DFT results

r2SCAN+rVV10 gives Sc₄Te₅S in C2/m a mean Bader charge (Sc) of 1.69 e, a mean Bader charge (Te) of -1.05 e and a mean Bader charge (S) of -1.49 e.
r2SCAN+U gives Tl₄AgNp₃O₁₂ in Im-3m a mean Bader charge (Tl) of 0.79 e, a mean Bader charge (Ag) of 0.96 e, a mean Bader charge (Np) of 2.83 e and a mean Bader charge (O) of -1.05 e.
r²SCAN gives SrNiOS in P4/nmm a mean Bader charge (Sr) of 1.53 e, a mean Bader charge (Ni) of 1.07 e, a mean Bader charge (O) of -1.27 e and a mean Bader charge (S) of -1.33 e.
r²SCAN predicts that Pd₁₂Cu₆Ge in R-3 has a mean Bader charge (Pd) of -0.17 e, a mean Bader charge (Cu) of 0.25 e and a mean Bader charge (Ge) of 0.51 e.
r²SCAN predicts that Sc₃CuAl₃Sn₂ in P-62m has a mean Bader charge (Sc) of 1.46 e, a mean Bader charge (Cu) of -2.25 e, a mean Bader charge (Al) of 0.68 e and a mean Bader charge (Sn) of -2.09 e.
r²SCAN gives MgAg₅ in P-62m a mean Bader charge (Mg) of 1.57 e and a mean Bader charge (Ag) of -0.31 e.
r²SCAN gives SrNbRuAs₂ in I-4m2 a mean Bader charge (Sr) of 1.45 e, a mean Bader charge (Nb) of 1.24 e, a mean Bader charge (Ru) of -0.48 e and a mean Bader charge (As) of -1.11 e.
r2SCAN+rVV10 gives SrOs2O8 in C2/m a mean Bader charge (Sr) of 1.73 e, a mean Bader charge (Os) of 2.63 e and a mean Bader charge (O) of -0.87 e.